VZn₂BiO₆ (P-1), substitutional fluorine on the oxygen site (F_O), atomic position 2i: 0.36, 0.19, 0.49
functional: r²SCAN with HSE06 band edges
remark: further charges may be stable
zero phonon line (hole capture at charge 0): 3.21 eV
relaxation energy (hole capture at charge 0): 0.78 eV
mean phonon energy (hole capture at charge 0): 75 meV
lower bound on the Huang Rhys factor (hole capture at charge 0): 10.3
classical barrier to nonradiative capture (hole capture at charge 0): 1.91 eV
emission peak if radiative (hole capture at charge 0): 2.44 eV

brannerite-type cadmium metavanadate, vanadium interstitial
functional: r²SCAN with HSE06 band edges
remark: further charges may be stable
zero phonon line (hole capture at charge +3): 1.98 eV
relaxation energy (hole capture at charge +3): 0.75 eV
mean phonon energy (hole capture at charge +3): 72 meV
lower bound on the Huang Rhys factor (hole capture at charge +3): 10.4
classical barrier to nonradiative capture (hole capture at charge +3): 0.50 eV
emission peak if radiative (hole capture at charge +3): 1.23 eV

2H-WSe2 (P63/mmc), As on W's site
functional: r²SCAN+rVV10 with HSE06 band edges
remark: further charges may be stable
zero phonon line (electron capture at charge 0): 0.98 eV
relaxation energy (electron capture at charge 0): 0.02 eV
emission peak if radiative (electron capture at charge 0): 0.95 eV
emission width at 300 K (electron capture at charge 0): 0.08 eV

calcium dialuminate (C2/c), aluminum interstitial (Alᵢ)
functional: r²SCAN with HSE06 band edges
remark: further charges may be stable
zero phonon line (hole capture at charge +1): 3.95 eV
relaxation energy (hole capture at charge +1): 1.91 eV
mean phonon energy (hole capture at charge +1): 52 meV
lower bound on the Huang Rhys factor (hole capture at charge +1): 36.4
classical barrier to nonradiative capture (hole capture at charge +1): 0.55 eV
emission peak if radiative (hole capture at charge +1): 2.05 eV

ZnBeSi₂P₄ (I-4), substitutional arsenic on the silicon site (AsSi), Wyckoff position 2d (0, 0.5, 0.75)
functional: r²SCAN with HSE06 band edges
zero phonon line (hole capture at charge 0): 1.57 eV
relaxation energy (hole capture at charge 0): 0.18 eV
mean phonon energy (hole capture at charge 0): 41 meV
lower bound on the Huang Rhys factor (hole capture at charge 0): 4.3
classical barrier to nonradiative capture (hole capture at charge 0): 2.75 eV
emission peak if radiative (hole capture at charge 0): 1.40 eV

tetragonal BaTiO3 (P4mm), Co on Ba's site
functional: hybrid DFT (HSE06)
remark: further charges may be stable; By its imaginary polar vibration the perfect crystal would distort at 0 K, and these numbers are for the undistorted form
zero phonon line (electron capture at charge +1): 1.87 eV
relaxation energy (electron capture at charge +1): 1.72 eV
mean phonon energy (electron capture at charge +1): 71 meV
lower bound on the Huang Rhys factor (electron capture at charge +1): 24.2
classical barrier to nonradiative capture (electron capture at charge +1): 0.00 eV

4H-SiC (P63mc), C vacancy, site 2a at 0 0 0.19
functional: hybrid DFT (HSE06)
remark: further charges may be stable
zero phonon line (hole capture at charge +1): 1.66 eV
relaxation energy (hole capture at charge +1): 0.62 eV
mean phonon energy (hole capture at charge +1): 60 meV
lower bound on the Huang Rhys factor (hole capture at charge +1): 10.3
classical barrier to nonradiative capture (hole capture at charge +1): 0.44 eV
emission peak if radiative (hole capture at charge +1): 1.04 eV

InScS₃ (Cmc2₁), substitutional nitrogen on the sulfur site (NS), Wyckoff position 4a (0, 0.39, 0.68)
functional: r²SCAN+rVV10 with HSE06 band edges
remark: further charges may be stable
zero phonon line (electron capture at charge 0): 2.37 eV
relaxation energy (electron capture at charge 0): 0.57 eV
mean phonon energy (electron capture at charge 0): 38 meV
lower bound on the Huang Rhys factor (electron capture at charge 0): 15.1
classical barrier to nonradiative capture (electron capture at charge 0): 1.43 eV
emission peak if radiative (electron capture at charge 0): 1.80 eV

wolframite-type scandium tantalate, substitutional magnesium on the scandium site (MgSc)
functional: DD-RSH-CAM
zero phonon line (electron capture at charge 0): 5.24 eV
relaxation energy (electron capture at charge 0): 1.72 eV
mean phonon energy (electron capture at charge 0): 54 meV
lower bound on the Huang Rhys factor (electron capture at charge 0): 31.8
classical barrier to nonradiative capture (electron capture at charge 0): 1.79 eV
emission peak if radiative (electron capture at charge 0): 3.51 eV

NbCuO₃ (P2₁/c), copper interstitial (Cuᵢ)
functional: r²SCAN with HSE06 band edges
zero phonon line (electron capture at charge +2): 0.95 eV
relaxation energy (electron capture at charge +2): 0.39 eV
mean phonon energy (electron capture at charge +2): 32 meV
emission peak if radiative (electron capture at charge +2): 0.56 eV
emission width at 300 K (electron capture at charge +2): 0.35 eV

Ag3HfF7 (Cm), O on F's site, site 4b at 0.36 0.19 0.86
functional: r²SCAN with HSE06 band edges
zero phonon line (hole capture at charge -1): 1.79 eV
relaxation energy (hole capture at charge -1): 0.90 eV
classical barrier to nonradiative capture (hole capture at charge -1): 0.22 eV
emission peak if radiative (hole capture at charge -1): 0.89 eV

Ca2Bi2O5 (P21/c), Bi vacancy
functional: r²SCAN with HSE06 band edges
remark: By its imaginary polar vibration the perfect crystal would distort at 0 K, and these numbers are for the undistorted form
zero phonon line (electron capture at charge -2): 1.83 eV
relaxation energy (electron capture at charge -2): 0.90 eV
mean phonon energy (electron capture at charge -2): 41 meV
lower bound on the Huang Rhys factor (electron capture at charge -2): 21.6
classical barrier to nonradiative capture (electron capture at charge -2): 0.24 eV
emission peak if radiative (electron capture at charge -2): 0.93 eV

In₄HgP₄S (R3m), substitutional nickel on the indium site (NiIn), Wyckoff position 3a (0, 0, 0.4)
functional: r²SCAN+rVV10 with HSE06 band edges
zero phonon line (electron capture at charge 0): 0.60 eV
relaxation energy (electron capture at charge 0): 0.23 eV
mean phonon energy (electron capture at charge 0): 29 meV
lower bound on the Huang Rhys factor (electron capture at charge 0): 7.9
classical barrier to nonradiative capture (electron capture at charge 0): 0.15 eV
emission peak if radiative (electron capture at charge 0): 0.37 eV

ZnMg₂SeS₂ (Cmc2₁), substitutional fluorine on the sulfur site (FS)
functional: r²SCAN with HSE06 band edges
remark: further charges may be stable
zero phonon line (hole capture at charge -1): 2.87 eV
relaxation energy (hole capture at charge -1): 1.09 eV
mean phonon energy (hole capture at charge -1): 27 meV
lower bound on the Huang Rhys factor (hole capture at charge -1): 40.9
classical barrier to nonradiative capture (hole capture at charge -1): 0.73 eV
emission peak if radiative (hole capture at charge -1): 1.78 eV

YSeF (P21/m), S on F's site, site 2e at 1.02 0.25 0.55
functional: r²SCAN with HSE06 band edges
zero phonon line (electron capture at charge 0): 2.19 eV
relaxation energy (electron capture at charge 0): 1.06 eV
mean phonon energy (electron capture at charge 0): 31 meV
lower bound on the Huang Rhys factor (electron capture at charge 0): 34.5
classical barrier to nonradiative capture (electron capture at charge 0): 0.30 eV
emission peak if radiative (electron capture at charge 0): 1.13 eV

double perovskite barium indium tantalate, tantalum-on-indium antisite defect (TaIn)
functional: r²SCAN with HSE06 band edges
remark: further charges may be stable
zero phonon line (hole capture at charge +1): 4.69 eV
relaxation energy (hole capture at charge +1): 0.87 eV
mean phonon energy (hole capture at charge +1): 80 meV
lower bound on the Huang Rhys factor (hole capture at charge +1): 10.9
classical barrier to nonradiative capture (hole capture at charge +1): 4.18 eV
emission peak if radiative (hole capture at charge +1): 3.82 eV